crystal; space group; system; measured; method; result
GaHfTiZn; I-4m2; -; -; PET-OMAD-S (machine-learned potential); heat of formation -0.36 eV/atom
chalcopyrite GeMgP2; -; -; -; r²SCAN; "single-crystal elastic constant C11 112 GPa; single-crystal elastic constant C12 50.8 GPa; single-crystal elastic constant C13 58.4 GPa; single-crystal elastic constant C33 86.3 GPa; single-crystal elastic constant C44 50.6 GPa; single-crystal elastic constant C66 41.2 GPa"
Ba2MgS3SrTe2; P2_1/m; -; -; HSE06; computed smallest direct gap 1.11 eV
C3Hf2Ti; P-3m1; -; -; r²SCAN; worst-axis resistivity scaling figure of merit ρ0 × λ 26.5 ×10⁻¹⁶ Ω m²
Cl6Cs2NaV; Fm-3m; -; -; r2SCAN+U+rVV10; "asymmetry parameter of the electric field gradient at V 0.00; absolute value of the nuclear quadrupole coupling constant of vanadium 9.26 MHz; position of the highest-frequency peak in the vanadium NQR spectrum 1.98 MHz; chlorine electric field gradient (Vzz) 9.68 ×10²¹ V/m²; asymmetry parameter of the electric field gradient at Cl 0.21; absolute value of the nuclear quadrupole coupling constant of chlorine 19.1 MHz"
O4SSr; P6_422; at 600 K; -; r²SCAN; frequency at 90% cumulative lattice thermal conductivity for 100 nm grains 144 cm-1
IrLa2Ni3P4; P-4m2; -; -; r²SCAN; D_calc 8.06 g/cm3
Li2Si; R-3m; -; Li2Si (phase not stated): Young's modulus = 68 GPa (approximate, read from a plot, nanoindentation); r²SCAN; "G-modulus 27 GPa; elastic modulus (E) 64 GPa"
SrLaIr4; F-43m; -; -; r²SCAN; D_calc 14.5 g/cm3
LaPSc; I4/mmm; -; -; r²SCAN; heat of formation -1.18 eV/atom
HfLaO6Ta; P-31c; free carriers (electrons); -; r2SCAN+SOC; "maximum PF/τ at 300 K 15 ×10¹⁰ W/(m K² s); maximum PF/τ at 600 K 20 ×10¹⁰ W/(m K² s); maximum PF/τ at 900 K 19 ×10¹⁰ W/(m K² s)"
ZrCuAuAl; P-6m2; -; -; r²SCAN; "free-carrier plasma energy without interband screening 2.99 eV; lowest bare plasma energy over all polarisations 2.29 eV; lowest plasmon energy 14.20 eV; solar absorptivity of the opaque material 49 %; visible light transmittance of a 10 nm film 21 %; hyperbolic bandwidth 0.00 eV"